* KTlO [C2/m], at 300 K: r2SCAN+rVV10 lattice contribution to the thermal conductivity along a within one grain of size 100 nm 0.90 W/m-K, grain-interior phonon thermal conductivity parallel to b at 100 nm grain size 2.9 W/m-K, intragrain lattice thermal conductivity along c for a grain size of 100 nm 1.3 W/m-K
* CuMnAsS4 [Imma], absolute temperature 300 K: r²SCAN (remark: metallic, and in good metals electrons carry most of the heat; the lattice part leaves out scattering by electrons, so may be too high) lattice contribution to the thermal conductivity along a within one grain of size 100 nm 2.5 W/m-K, grain-interior phonon thermal conductivity parallel to b at 100 nm grain size 1.9 W/m-K, intragrain lattice thermal conductivity along c for a grain size of 100 nm 2.1 W/m-K
* FeSO4 (iron(II) sulphate) [Pnma], absolute temperature 600 K: r2SCAN+U lattice contribution to the thermal conductivity along a within one grain of size 100 nm 1.5 W/m-K, grain-interior phonon thermal conductivity parallel to b at 100 nm grain size 1.4 W/m-K, intragrain lattice thermal conductivity along c for a grain size of 100 nm 1.3 W/m-K
* Sr2SnN2 [Cmce], absolute temperature 300 K: r²SCAN (remark: metallic, and in good metals electrons carry most of the heat; the lattice part leaves out scattering by electrons, so may be too high) lattice contribution to the thermal conductivity along a within one grain of size 100 nm 3.0 W/m-K, grain-interior phonon thermal conductivity parallel to b at 100 nm grain size 2.3 W/m-K, intragrain lattice thermal conductivity along c for a grain size of 100 nm 2.1 W/m-K
* CaFe2(P2O7)2 [P-1], at 300 K: r2SCAN+U lattice contribution to the thermal conductivity along a within one grain of size 100 nm 2.3 W/m-K, grain-interior phonon thermal conductivity parallel to b at 100 nm grain size 2.5 W/m-K, intragrain lattice thermal conductivity along c for a grain size of 100 nm 1.9 W/m-K
* Rb2Pt3S4 [Fmmm], absolute temperature 300 K: r2SCAN+rVV10 lattice contribution to the thermal conductivity along a within one grain of size 100 nm 3.1 W/m-K, grain-interior phonon thermal conductivity parallel to b at 100 nm grain size 2.6 W/m-K, intragrain lattice thermal conductivity along c for a grain size of 100 nm 0.46 W/m-K
* SrGeSe2 [Pmc21], at 600 K: r2SCAN+rVV10 lattice contribution to the thermal conductivity along a within one grain of size 100 nm 1.4 W/m-K, grain-interior phonon thermal conductivity parallel to b at 100 nm grain size 1.1 W/m-K, intragrain lattice thermal conductivity along c for a grain size of 100 nm 0.71 W/m-K
* HfZrON2 [I4mm], absolute temperature 300 K: r²SCAN lattice contribution to the thermal conductivity along a within one grain of size 100 nm 11 W/m-K, grain-interior phonon thermal conductivity parallel to b at 100 nm grain size 11 W/m-K, intragrain lattice thermal conductivity along c for a grain size of 100 nm 7.6 W/m-K
* RbBe2PH2 [Cmcm], absolute temperature 600 K: r²SCAN lattice contribution to the thermal conductivity along a within one grain of size 100 nm 0.77 W/m-K, grain-interior phonon thermal conductivity parallel to b at 100 nm grain size 0.72 W/m-K, intragrain lattice thermal conductivity along c for a grain size of 100 nm 5.5 W/m-K
* MgZnS2 [I-42d], absolute temperature 600 K: r²SCAN lattice contribution to the thermal conductivity along a within one grain of size 100 nm 3.5 W/m-K, grain-interior phonon thermal conductivity parallel to b at 100 nm grain size 3.5 W/m-K, intragrain lattice thermal conductivity along c for a grain size of 100 nm 3.8 W/m-K
* BaSb2B4O12 [C2/c], at 300 K: r²SCAN lattice contribution to the thermal conductivity along a within one grain of size 100 nm 2.7 W/m-K, grain-interior phonon thermal conductivity parallel to b at 100 nm grain size 1.7 W/m-K, intragrain lattice thermal conductivity along c for a grain size of 100 nm 2.0 W/m-K
* ZnIn2SnAs4 [I-42m], absolute temperature 600 K: r2SCAN+rVV10 lattice contribution to the thermal conductivity along a within one grain of size 100 nm 3.5 W/m-K, grain-interior phonon thermal conductivity parallel to b at 100 nm grain size 3.5 W/m-K, intragrain lattice thermal conductivity along c for a grain size of 100 nm 3.4 W/m-K
* Cu2MgO4 [R3m], absolute temperature 600 K: r²SCAN lattice contribution to the thermal conductivity along a within one grain of size 100 nm 4.4 W/m-K, grain-interior phonon thermal conductivity parallel to b at 100 nm grain size 4.4 W/m-K, intragrain lattice thermal conductivity along c for a grain size of 100 nm 4.0 W/m-K
* CuNbO3F [P-1], at 300 K: r²SCAN lattice contribution to the thermal conductivity along a within one grain of size 100 nm 5.7 W/m-K, grain-interior phonon thermal conductivity parallel to b at 100 nm grain size 3.8 W/m-K, intragrain lattice thermal conductivity along c for a grain size of 100 nm 5.9 W/m-K
* CsHoZnSe3 [Cmcm], absolute temperature 600 K: r2SCAN+rVV10 lattice contribution to the thermal conductivity along a within one grain of size 100 nm 1.1 W/m-K, grain-interior phonon thermal conductivity parallel to b at 100 nm grain size 0.30 W/m-K, intragrain lattice thermal conductivity along c for a grain size of 100 nm 0.67 W/m-K
* Ca2CuO2Cl2 (CCOC) [I4/mmm], absolute temperature 300 K: r²SCAN lattice contribution to the thermal conductivity along a within one grain of size 100 nm 3.0 W/m-K, grain-interior phonon thermal conductivity parallel to b at 100 nm grain size 3.0 W/m-K, intragrain lattice thermal conductivity along c for a grain size of 100 nm 0.93 W/m-K